Calculated properties

* Sr4RhAu (P4/mmm): r2SCAN Vzz at the Sr nucleus 1.22 ×10²¹ V/m², Sr quadrupolar asymmetry parameter ηQ 0.99, size of the Sr NMR quadrupolar coupling CQ 9.01 MHz, Sr NQR frequency ν_NQR (highest line) 1.37 MHz, Vzz at the Rh nucleus -0.65 ×10²¹ V/m², Rh quadrupolar asymmetry parameter ηQ 0.00
* monoclinic HgCu2SiSTe2Se (Cm): PET-OMat-S (machine-learned potential) G_VRH 19.94 GPa, E_VRH 52.50 GPa, Γ-point frequency of the computational cell's topmost phonon branch 439.9 cm-1, mixing enthalpy with respect to Cm Cu2HgSiSSe3 and Cm Cu2HgSiSTe3 12.10 meV/atom, Hill-averaged Poisson ratio 0.317, vL (polycrystal) 3.526 km/s
* rhombohedral Pt2Se3 (R-3m): r2SCAN+rVV10 F_vib including zero-point energy at 50 K 29 meV/atom, F_vib including zero-point energy at 100 K 25 meV/atom, F_vib including zero-point energy at 200 K 5 meV/atom, F_vib including zero-point energy at 298 K -26 meV/atom, F_vib including zero-point energy at 600 K -164 meV/atom, F_vib including zero-point energy at 1000 K -406 meV/atom
* o'-diphosphorus pentoxide, N substituting for O (NO), site 4c at 0.23 0.25 0.01: r2SCAN+rVV10 with HSE06 band edges (remark: further charges may be stable) E(−/0) - E_VBM 2.30 eV, E_CBM - E(−/0) 5.13 eV
* monoclinic Ag2GeS3 (Cc): r2SCAN wavenumber of the most intense Raman band 392 cm-1, Raman peak area percent (strongest line) 33, scattering efficiency of the strongest Raman line 9400 ×10⁻⁹ per cm per sr, total Raman scattering efficiency 29000 ×10⁻⁹ per cm per sr, mean ε∞ 7.41
* tetragonal Ta2La3N6 (I4/mmm): r2SCAN relative increase in electrical resistivity with temperature at 300 K 0.42 % per K, volume resistivity at 77 K 5.7 μΩ cm, resistivity of a 8 nm nanowire along the most favorable of the three axes at 300 K 50 μΩ cm, 300 K current-weighted mean free path of conduction electrons 7.8 nm, Drude relaxation time at 300 K 12 fs, κe (Wiedemann–Franz, 300 K) 14 W/mK
* elpasolite Rb2NaAlF6 (Fm-3m), holes: r2SCAN with spin–orbit coupling (remark: The holes are so heavy that they may hop rather than move in bands, which the calculation assumes) (PF/τ)_max (300 K) 22 ×10¹⁰ W/(m K² s), (PF/τ)_max (600 K) 21 ×10¹⁰ W/(m K² s), (PF/τ)_max (900 K) 19 ×10¹⁰ W/(m K² s)
* Hf2Zn3Ga (Fmmm), In substituting for Zn (site 2 of 2), 1 in 18: vdW-DF3-opt1 DOS near EF (about ±0.4 eV) 0.431 states/eV per atom
* Rb4SrPu3O12 (Im-3m): r2SCAN+U distance between the nearest plutonium and oxygen atoms 1.90 Å, distance between the nearest strontium and oxygen atoms 2.45 Å, distance between the nearest rubidium and oxygen atoms 3.08 Å
* AuF2 (Cmce): HSE06+D3(BJ) wavenumber of the lowest-lying optical phonon at the Brillouin zone centre (negative if imaginary) -410.9 cm-1
* monoclinic Sn2SbSe6 (C2/m): r2SCAN+rVV10 perceptual lightness L* 62, CIE 1976 a* coordinate -1, color parameter b* -5, colour coordinate C* (CIELAB) 5
* cubic magnesium iron hydride (Fm-3m): HSEsol calculated VBM–CBM gap 4.14 eV
* K2PdS2 (Immm), holes: r2SCAN with spin–orbit coupling (remark: The undoped crystal's own electrons and holes change the coefficient by 10 μV/K or more up to 10¹⁸ per cm³ at 900 K, and the second set's often at heavier doping and lower temperature too. Those values hang on the gap, and on giving electrons and holes the same relaxation time. r2SCAN usually makes a gap too narrow. HSE06 gives these bands a gap of 2.24 eV) Seebeck coefficient at 300 K and a carrier concentration of 1e+18 cm⁻³ 734 uV/K, Seebeck coefficient at 300 K and a carrier concentration of 1e+19 cm⁻³ 536 uV/K, Seebeck coefficient at 300 K and a carrier concentration of 1e+20 cm⁻³ 338 uV/K, Seebeck coefficient at 300 K and a carrier concentration of 1e+21 cm⁻³ 146 uV/K
* Sn-Mg-Zr-Zn-O glass (cation ratio Sn:Mg:Zr:Zn = 42:30:20:8): r2SCAN+rVV10 (remark: a learned potential made the glass) mass per unit volume 5.458 g/cm³, modulus of elasticity in tension 126.417 GPa, average cation coordination number 5.590, mean bond length 2.071 Å, per-atom formation energy -2.445 eV/atom
* garnet-type Zn3Ca3Te2O12, vacant O site (VO): r2SCAN with HSE06 band edges (remark: further charges may be stable) number of unpaired electrons (q = +2) 0.00, number of unpaired electrons (q = +1) 1, number of unpaired electrons (q = 0) 0.00
* tetragonal NiFe2Nb (P4/mmm): r2SCAN with spin–orbit coupling magnetization due to electron spin 0.66 T
* α-zinc phosphide (P42/nmc): r2SCAN rms displacement of Zn along c at 298 K 0.133 Å, rms displacement of Zn perpendicular to c at 298 K 0.135 Å, rms displacement of P along c at 298 K 0.098 Å, rms displacement of P perpendicular to c at 298 K 0.099 Å
* monoclinic ScMn2Tl3Se6 (C2/m): r2SCAN magnetisation μ0M 0.32 T, DOS spin polarization at EF 88 %
* hexagonal Mo2Hf (P63/mmc): r2SCAN plasma frequency 4.02 eV, RMS Fermi velocity 4.54 ×10⁵ m/s, product of resistivity and mean free path 15.0 ×10⁻¹⁶ Ω m², minimum unscreened plasma frequency 3.57 eV, maximum Drude plasma frequency 4.23 eV, ρλ along the most favorable axis 14.1 ×10⁻¹⁶ Ω m²
* cubic TlHg (Pm-3m): r2SCAN imaginary part of the interband dielectric function at 3 eV 19, imaginary part of the interband dielectric function at 5 eV 4.2
* monoclinic AlGaBAs2P (C2): PBEsol (remark: doubtful: it relaxed to a cell whose proportions differ from the given one's by over 8%) harmonic mean of the directional hole effective masses 0.221 m_e, mixing enthalpy with respect to Imm2 GaAlBP3 and Imm2 GaAlBAs3 7.993 meV/atom
* orthorhombic Mo4Nb2Si5 (Ibam): r2SCAN plasma frequency 2.74 eV, RMS Fermi velocity 2.67 ×10⁵ m/s, product of resistivity and mean free path 18.9 ×10⁻¹⁶ Ω m², minimum unscreened plasma frequency 1.83 eV, maximum Drude plasma frequency 3.49 eV, ρλ along the most favorable axis 12.7 ×10⁻¹⁶ Ω m²
* tetragonal AlSr3 (P4/mmm): r2SCAN (remark: metallic, and in good metals electrons carry most of the heat) κe (Wiedemann–Franz, 300 K) 23 W/mK, bulk modulus divided by modulus of rigidity 1.53, longitudinal wave speed cL 3.47 km/s, transverse sound velocity 2.05 km/s, Debye velocity 2.27 km/s, Debye temp. 193 K, κ_min 0.34 W/mK
* Zr8N5 (P-4m2), (001) surface, ending in Zr over 2 N and, on the other side, ending in ZrN over Zr: r2SCAN mean specific surface energy 1.66 J/m2, mean tensile surface stress averaged over in-plane directions 4.5 N/m